Calculated properties

crystal; symmetry; method; result
PaSc3Tc3; R3m; r2SCAN; "⟨V_Bader⟩(Pa) 23.2 Å³; ⟨V_Bader⟩(Sc) 11.7 Å³; ⟨V_Bader⟩(Tc) 25.4 Å³"
tetragonal Zr2Ru5Si2Sb; P4/mbm; r2SCAN; "⟨V_Bader⟩(Zr) 13.3 Å³; ⟨V_Bader⟩(Ru) 18.2 Å³; ⟨V_Bader⟩(Si) 10.2 Å³; ⟨V_Bader⟩(Sb) 18.1 Å³"
CaLaZnAl; F-43m; r2SCAN; "⟨V_Bader⟩(Ca) 15.1 Å³; ⟨V_Bader⟩(La) 26.4 Å³; ⟨V_Bader⟩(Zn) 28.8 Å³; ⟨V_Bader⟩(Al) 35.3 Å³"
KNa3Cu2As2; Pm; r2SCAN; "⟨V_Bader⟩(K) 20.6 Å³; ⟨V_Bader⟩(Na) 10.8 Å³; ⟨V_Bader⟩(Cu) 22.9 Å³; ⟨V_Bader⟩(As) 40.9 Å³"